At the self-consistent phonons (a learned potential corrected by r2SCAN+rVV10, on DFT's structure as the potential relaxed it when warm) level, GeIrSe (Pca21) shows a mean atomic volume at 300 K by SCPH with an r²SCAN-corrected machine-learned force field of 18.02 Å3/atom and a degree of anharmonicity at 300 K (SCPH, machine-learned potential corrected to r2SCAN+rVV10) of 0.30.